Mn2GaC MAX phase (space group P63/mmc) by PBEsol -> unit-cell volume 84.94 Å³, number of formula units Z 2
CsSc2F7 (space group I4/mcm) by r2SCAN -> cell volume V 687.2 Å³, number of atoms in the cell 40
Nb-Mo-Ni compound NbMo₂Ni (space group R3̄m) by r²SCAN+rVV10 -> unit cell volume (hexagonal axes) 180.9 Å³, number of atoms in the cell 12, volume per atom 15.08 Å³
Ga₂AlN₃ (gallium aluminum nitride) (space group I4̄m2) by PBEsol -> unit cell volume (12 atoms) 132.9 Å³
Al₈As₃P₄Sb (space group P3m1) by r²SCAN+rVV10 -> unit cell volume (16 atoms) 356.4 Å³
Be₈Cd₇Ge₁₆MgP₃₂ (space group I4̄) by r²SCANh -> cell volume V 2529 Å³, number of atoms in the cell 128
Mn-Pt-Ni compound MnPt₂Ni₃ (space group Pmmm) by PBEsol -> volume of the conventional unit cell (6 atoms) 74.02 Å³, volume per atom 12.34 Å³
AuGa₂AlAs₄ (gold gallium aluminum arsenide) (space group I4̄2m) by r²SCAN+SOC -> cell volume V (16 atoms) 369.4 Å³
La-Mg-Cu-Ag compound La₂Mg₄CuAg (space group Amm2) by r2SCAN -> unit cell volume 390.7 Å³, number of formula units Z 2
MgO (magnesium oxide) (space group Fm3̄m) by SevenNet-0 (machine-learned potential) -> unit cell volume (8 atoms) 77.02 Å³
MgMnF₄ (magnesium manganese fluoride) (space group Cm) by r²SCAN+U -> unit cell volume (Z = 4) 273.1 Å³, volume per atom 11.38 Å³
β-C₂CuRb by r2SCAN -> cell volume (4 atoms) 99.64 Å³, volume per atom 24.91 Å³
Ru-Pt-Ni compound Ru₃Pt₂Ni (space group P4/mmm) by mBEEF -> unit cell volume (6 atoms) 79.18 Å³
Ti₄IrNi₃Si₄ (titanium iridium nickel silicide) (space group Pm) by r2SCAN -> volume of the conventional unit cell 160.3 Å³, number of atoms in the cell 12
La-Mg-Zn compound LaMg₂Zn₂ (space group C2/m) by MACE-MPA-0 (machine-learned potential) (remark: doubtful: it relaxed to a cell whose proportions differ from the given one's by over 8%) -> unit-cell volume 238.9 Å³, number of atoms in the cell 10
BeTe (space group F-43m) by SCAN+rVV10 -> cell volume V (8 atoms) 178.5 Å³